First-principles data

Ba<sub>2</sub>AuIn<sub>5</sub> intermetallic [Amm2, no. 38] / r²SCAN / cell volume V: 481.4 Å³ / number of formula units Z: 2
mercury indium telluride HgIn<sub>4</sub>Te<sub>3</sub> [P2/c, no. 13] / r2SCAN+rVV10 / cell volume V (Z = 2): 467.8 Å³
β-Ga<sub>2</sub>Se<sub>3</sub> [Cc, no. 9] / RPBE / cell volume V (20 atoms): 558.2 Å³
barium titanium tin oxide Ba<sub>2</sub>TiSnO<sub>6</sub> [Fm-3m, no. 225] / rigid-ion Morse (force field) / cell volume V: 536.0 Å³ / number of atoms in the cell: 40
zirconium germanide ZrGe [Fm-3m, no. 225] / GGA-PBEsol / cell volume V (8 atoms): 158.5 Å³ / volume per atom: 19.81 Å³
indium gold antimonide InAu<sub>2</sub>Sb [Pm, no. 6] / MACE-MPA-0 (machine-learned potential) / cell volume V: 90.98 Å³ / number of atoms in the cell: 4
tantalum molybdenum silicide TaMo<sub>2</sub>Si<sub>6</sub> [C222, no. 21] / r²SCAN / cell volume V (18 atoms): 245.9 Å³ / volume per atom: 13.66 Å³
RbMgAs<sub>3</sub>O<sub>6</sub> [R3, no. 146] / r2SCAN-L / cell volume V (hexagonal axes): 604.5 Å³ / number of atoms in the cell: 33 / volume per atom: 18.32 Å³
Rb2SiSb2 [Ibam] / SOGGA / cell volume V (Z = 4): 756.0 Å³ / volume per atom: 37.80 Å³
Cr<sub>2</sub>AsP<sub>3</sub> [P2<sub>1</sub>, no. 4] / r²SCAN / cell volume V: 189.1 Å³ / number of atoms in the cell: 12 / volume per atom: 15.76 Å³
BaNiGa<sub>3</sub> intermetallic [Cmcm, no. 63] / r²SCAN / cell volume V: 417.8 Å³ / number of formula units Z: 4
La3Pt4Cu4 [Immm] / r²SCAN / cell volume V: 427.9 Å³ / number of formula units Z: 2
Th<sub>5</sub>GeSb<sub>4</sub> [I4/m, no. 87] / r2SCAN+rVV10 / cell volume V (Z = 2): 624.8 Å³
Au<sub>2</sub>CaSiSe<sub>2</sub>Te<sub>2</sub> [C2, no. 5] / r²SCAN (remark: doubtful: the cell's symmetry or starting geometry may have kept it from a lower structure) / cell volume V (Z = 2): 430.2 Å³
La<sub>2</sub>Fe<sub>2</sub>AlSiC [Cm, no. 8] / PET-OMat-S (machine-learned potential) / cell volume V (14 atoms): 256.9 Å³ / volume per atom: 18.35 Å³
calcium zirconium nitride CaZrN<sub>2</sub> [R-3m, no. 166] / PET-OMat-S (machine-learned potential) / cell volume V (hexagonal axes): 161.1 Å³ / number of atoms in the cell: 12